Calculated properties

r²SCAN with HSE06 band edges run on NaZnP [P4/nmm, no. 129], P vacancy defect (remark: further charges may be stable) finished: transition level above valence band (+1/0) = 1.23 eV, transition level below conduction band (+1/0) = 0.54 eV, transition level above valence band (0/-1) = 1.35 eV, transition level below conduction band (0/-1) = 0.42 eV
r²SCAN with HSE06 band edges run on AgCd2GaS4 [I-42m, no. 121], Li on the Cd site (remark: further charges may be stable) finished: transition level above valence band (0/-1) = 0.45 eV, transition level below conduction band (0/-1) = 1.65 eV